Simulation summary

Within PBE+U, Y2AuNiO6 in #14 is found to have a cell volume of 242.8 Å³ and a number of atoms in the cell of 20. Within r2SCAN, KNaFeO(PO4) in Pbcn is found to have a unit cell volume (72 atoms) of 929.5 Å³. Gd2O2S in #139 was studied in PBEsol, where its unit-cell volume (10 atoms) equals 168.7 Å³ and its volume per atom equals 16.87 Å³. Within PET-OMAD-S (machine-learned potential), In3AlAs4 in Cm is found to have a cell volume V of 428.8 Å³ and a number of formula units Z of 2. BeCdSe2 in Pmc21 was studied in HSE06, where its volume of the conventional unit cell equals 178.8 Å³ and its number of formula units Z equals 2. Within MACE-MPA-0 (machine-learned potential), Ba3FeNb2O9 in #164 is found to have a volume of the conventional unit cell of 217.7 Å³ and a number of atoms in the cell of 15. Within BLYP, vacancy-ordered double perovskite Cs2SnBr6 is found to have a volume of the conventional unit cell of 1586 Å³ and a number of atoms in the cell of 36. NaAuSe2 in P4/mbm was studied in HSEsol, where its unit cell volume equals 191.4 Å³, its number of formula units Z equals 2 and its volume per atom equals 23.93 Å³.